Calculated properties

rhombohedral SrHfO3 in R-3c, #167 by r2SCAN meta-GGA -> ρ 7.61 g cm⁻³, E_compound − E_competing phases -44 meV/atom, atomisation energy per atom 6.98 eV atom⁻¹; vs measured: SrHfO3 (orthorhombic perovskite, Pnma): density = 7.6 g/cm³